DFT results

Task: estimate the DFT-r2SCAN result for rhombohedral Pt₂PdNi₆Ca₃ in R3̄m, no. 166.
Answer: hull distance 112 meV atom⁻¹, cohesive energy E_c 4.47 eV atom⁻¹, DOS at E_F 0.58 per eV per atom, Sommerfeld parameter γ from the bare DOS at E_F 16.6 mJ/(mol K²), density 8.55 g/cc and DFT+SOC formation energy -0.327 eV atom⁻¹

Q: What does DFT-r2SCAN give for orthorhombic WTa in Imma, no. 74?
A: The vib. entropy (50 K) is 5.4 J/(mol K), the vib. entropy (100 K) is 22.0 J/(mol K), the vib. entropy (200 K) is 50.0 J/(mol K), the vib. entropy (298 K) is 68.6 J/(mol K), the vib. entropy (600 K) is 102.6 J/(mol K) and the vib. entropy (1000 K) is 127.8 J/(mol K).

Q: What does DFT-r2SCAN give for monoclinic Al₃O₄F in Cc, no. 9?
A: The heat capacity at 50 K and constant volume is 4.0 J/(mol K), the heat capacity at 100 K and constant volume is 28.0 J/(mol K), the heat capacity at 200 K and constant volume is 89.6 J/(mol K), the heat capacity at 298 K and constant volume is 130.4 J/(mol K), the heat capacity at 600 K and constant volume is 176.8 J/(mol K) and the heat capacity at 1000 K and constant volume is 191.2 J/(mol K).

Task: estimate the DFT-r2SCAN result for orthorhombic V₂CaB₆ in Immm, no. 71.
Answer: hull distance 52 meV atom⁻¹, cohesive energy E_c 6.02 eV atom⁻¹, DOS at E_F 0.32 per eV per atom, Sommerfeld parameter γ from the bare DOS at E_F 6.84 mJ/(mol K²) and density 3.95 g/cc

Q: What does DFT-r2SCAN give for tetragonal Ni₄Eu₂GeSi₃ in P4mm, no. 99?
A: The hull distance is 16 meV atom⁻¹, the cohesive energy E_c is 4.75 eV atom⁻¹, the DOS at E_F is 0.89 per eV per atom, the Sommerfeld parameter γ from the bare DOS at E_F is 21.0 mJ/(mol K²) and the density is 7.28 g/cc.

Task: estimate the DFT-r2SCAN result for cubic SnCoFeTa in F4̄3m, no. 216.
Answer: hull distance 114 meV atom⁻¹, cohesive energy E_c 5.23 eV atom⁻¹, DOS at E_F 0.24 per eV per atom, Sommerfeld parameter γ from the bare DOS at E_F 2.24 mJ/(mol K²), density 11.98 g/cc and DFT+SOC formation energy -0.072 eV atom⁻¹

Task: estimate the DFT-r2SCAN result for tetragonal Sn₄Au₃CuSr₂ in P4̄m2, no. 115.
Answer: hull distance 12 meV atom⁻¹, cohesive energy E_c 3.61 eV atom⁻¹, DOS at E_F 0.35 per eV per atom, Sommerfeld parameter γ from the bare DOS at E_F 8.3 mJ/(mol K²), density 8.85 g/cc and DFT+SOC formation energy -0.537 eV atom⁻¹

Task: estimate the PBEsol+DMFT result for ThMn12-type Fe₁₂La.
Answer: γ_el 345.9 mJ/(mol K²)

Q: What does r2SCAN+rVV10 give for ZnGaAlTe4 in I-4?
A: The vib. entropy (50 K) is 46.9 J/(mol K), the vib. entropy (100 K) is 114.1 J/(mol K), the vib. entropy (200 K) is 212.1 J/(mol K), the vib. entropy (298 K) is 276.5 J/(mol K), the vib. entropy (600 K) is 395.5 J/(mol K) and the vib. entropy (1000 K) is 483.7 J/(mol K).

Task: estimate the PET-OMAD-S (machine-learned potential) result for HfGeSe in P4/nmm.
Answer: frequency of the lowest Γ-point optical mode (negative values denote imaginary frequencies) 86.35 1/cm, isotropically averaged linear thermal expansion coefficient (TEC) at room temperature 10.12 ×10⁻⁶ K⁻¹, linear thermal expansion coefficient perpendicular to the c axis at room temperature 10.65 ×10⁻⁶ K⁻¹, linear thermal expansion coefficient parallel to the c axis at room temperature 9.049 ×10⁻⁶ K⁻¹, macroscopic Grüneisen parameter at room temperature 1.604 and C_p at room temperature 72.30 J/(mol K)

Q: What does r2SCAN+rVV10 give for amorphous tantalum silicon oxide (Si/(Ta+Si) = 0.16) (remark: a learned potential made the glass)?
A: The lattice vibrational entropy at room temperature is 2.38 k_B per atom and the zero-point energy (ZPE) is 76.1 meV atom⁻¹.

Q: What does DFT-r2SCAN give for Mg5PdAl in P4/mmm?
A: The hull distance is 71 meV atom⁻¹, the cohesive energy E_c is 2.54 eV atom⁻¹, the DOS at E_F is 0.34 per eV per atom, the Sommerfeld parameter γ from the bare DOS at E_F is 5.60 mJ/(mol K²) and the density is 2.97 g/cc.

Q: What does r2SCAN+rVV10 give for orthorhombic CoCeRbS₃ in Cmcm, no. 63?
A: The hull distance is 14 meV atom⁻¹, the cohesive energy E_c is 4.80 eV atom⁻¹, the DOS at E_F is 0.35 per eV per atom, the Sommerfeld parameter γ from the bare DOS at E_F is 4.98 mJ/(mol K²) and the density is 4.12 g/cc.

Q: What does r2SCAN+rVV10 give for PbSnTe2 in R3m?
A: The V(300 K) is 34.53 Å³ per atom, the ρ(300 K) is 6.99 g/cc, the static bulk modulus is 28 GPa, the bulk modulus at 0 K is 28 GPa, the bulk modulus at room temperature is 27 GPa and the C_p(300 K) is 99.2 J/(mol K).

Q: What does r2SCAN, harmonic give for hexagonal Sn₃Ti₅O in P6₃/mcm, no. 193?
A: The S_vib(298 K, r2SCAN) is 261.0 J/(mol K), the highest Γ-point phonon frequency without LO-TO splitting (r2SCAN) is 433 1/cm, the largest imaginary phonon frequency (r2SCAN, given as negative, 0 if none) is 0 1/cm, the r2SCAN frequency of the lowest optical mode at Γ (negative values denote imaginary frequencies) is 93 1/cm, the phonon DOS centroid (r2SCAN) is 201 1/cm and the E_ZPE (r2SCAN) is 37.4 meV atom⁻¹.

Q: What does DFT-r2SCAN give for tetragonal InCeOS₂ in P4/nmm, no. 129?
A: The hull distance is 1 meV atom⁻¹, the cohesive energy E_c is 5.12 eV atom⁻¹, the DOS at E_F is 0.70 per eV per atom, the Sommerfeld parameter γ from the bare DOS at E_F is 8.20 mJ/(mol K²) and the density is 5.58 g/cc.